optB88-vdW predicts that NaO4V2 (space group C2/c) has a unit cell volume of 315.6 Å³, a number of formula units Z of 4 and a volume per atom of 11.27 Å³. r²SCAN gives H6NaPt2Sr (space group P4/mmm) a unit cell volume (10 atoms) of 103.1 Å³ and a volume per atom of 10.31 Å³. GGA-PBEsol predicts that CdZr (space group P4/nmm) has a unit cell volume of 84.16 Å³ and a number of atoms in the cell of 4. r2SCAN+D3(BJ) gives InMg7Sn2 (space group I4/mmm) a unit cell volume (Z = 2) of 476.7 Å³. r2SCAN+rVV10 predicts that AsSc4Te3 (space group P63/mmc) has a unit cell volume (Z = 2) of 382.7 Å³ and a volume per atom of 23.92 Å³. HSE gives La3O7W (space group Pnma) a unit cell volume (44 atoms) of 656.9 Å³. GGA-PBEsol gives CCaO3 (space group P-1) a unit cell volume of 119.3 Å³, a number of formula units Z of 2 and a volume per atom of 11.93 Å³. r²SCAN predicts that HfNSc2 (space group P3m1) has a unit cell volume of 208.7 Å³ and a number of atoms in the cell of 12. SevenNet-0 (machine-learned potential) predicts that GaPuRh (space group P-62m) (remark: not the ground state; doubtful: it relaxed to a cell whose proportions differ from the given one's by over 8%) has a unit cell volume of 166.3 Å³, a number of atoms in the cell of 9 and a volume per atom of 18.48 Å³. r²SCAN predicts that CeLa2Si2 (space group P4/mbm) has a unit cell volume of 276.0 Å³, a number of formula units Z of 2 and a volume per atom of 27.60 Å³. GGA-PBE predicts that H6Mg2Os (space group Fm-3m) has a unit cell volume (36 atoms) of 296.2 Å³. r2SCAN+rVV10 predicts that BaMg2P2 (space group P-3m1) has a unit cell volume of 124.5 Å³ and a number of formula units Z of 1. HSE06+D3(BJ) gives ILuO (space group P4/nmm) a unit cell volume (Z = 2) of 130.0 Å³ and a volume per atom of 21.67 Å³. MACE-MPA-0 (machine-learned potential) gives Hg3ZnSe3Te (space group Pm) a unit cell volume of 244.4 Å³ and a number of formula units Z of 1. r²SCAN gives SiYZn (space group P-6m2) a unit cell volume (3 atoms) of 58.77 Å³. SCAN predicts that Co2Pd (space group P-3m1) has a unit cell volume of 36.52 Å³, a number of atoms in the cell of 3 and a volume per atom of 12.17 Å³. GGA-PBEsol predicts that fluorite TiO2 (space group Fm-3m) has a unit cell volume (12 atoms) of 109.4 Å³ and a volume per atom of 9.116 Å³. SevenNet-0 (machine-learned potential) gives Br2Cl2Cs2Pb (space group I4/mmm) a unit cell volume (Z = 2) of 600.3 Å³ and a volume per atom of 42.88 Å³. r2SCAN+U gives Cu2F2O4Sr3 (space group I4/mmm) a unit cell volume (Z = 2) of 304.0 Å³. r2SCAN+SOC gives AlAs4In3 (space group Pmm2) a unit cell volume of 215.3 Å³ and a number of atoms in the cell of 8. r²SCAN predicts that Tl4Cu2Fe4O9 (space group Cm) has a unit cell volume (Z = 2) of 643.0 Å³. GGA-PBEsol gives BaH4N4Sr3 (space group Imm2) a unit cell volume of 370.0 Å³ and a number of atoms in the cell of 24. GGA-PBEsol predicts that Sn2Ge3Se2Te3 (space group Cm) has a unit cell volume of 532.5 Å³, a number of atoms in the cell of 20 and a volume per atom of 26.63 Å³. MACE-MPA-0 (machine-learned potential) gives MgTe2Zn (space group R3m) a unit cell volume (hexagonal axes, 12 atoms) of 386.7 Å³.